DFT results

| crystal | space group | method | remark | mixing energy relative to BiNbTe4 and BiNbSe4 in the Pmn21 structure [meV per atom] |
|---|---|---|---|---|
| NbBiTe3Se | Pmn2_1 | LDA | doubtful: it includes the strain energy of another functional's geometry | 9.763 |